{"compound": "BaRuRhGe2", "space_group": "I-4m2", "method": "r2SCAN meta-GGA", "mean atoms-in-molecules (AIM) charge on Ba [e]": 1.30, "mean atoms-in-molecules (AIM) charge on Ru [e]": -0.44, "mean atoms-in-molecules (AIM) charge on Rh [e]": -0.61, "mean atoms-in-molecules (AIM) charge on Ge [e]": -0.13}